- La (Im-3m): DFT (r2SCAN) net moment 0.56 μB per atom
- triclinic C$_{13}$H$_{13}$F$_{3}$N$_{2}$O$_{4}$S (P$\bar{1}$, no. 2): r²SCAN+rVV10 mean Bader basin volume (C) 9.4 Å³, mean Bader basin volume (H) 5.9 Å³, mean Bader basin volume (O) 17.8 Å³, mean Bader basin volume (N) 10.8 Å³, mean Bader basin volume (S) 4.7 Å³, mean Bader basin volume (F) 14.5 Å³